Calculated properties

Q: What does r²SCAN+rVV10 give for PbSe in Cmcm?
A: The electron DOS mass is 1.00 m_0, the lightest principal electron mass is 0.11 m_0, the maximum directional electron effective mass is 0.44 m_0, the energy separation to the next conduction band at the CBM is 2.26 eV, the m*$_{DOS}$,h is 0.81 m_0 and the m$_{h}$* along the lightest direction is 0.15 m_0.
In experiments on PbSe (Fm-3m), the electron mass is 0.3 m_e (density-of-states). In experiments on PbSe (halite, Fm-3m), the hole mass is 0.34 m_e.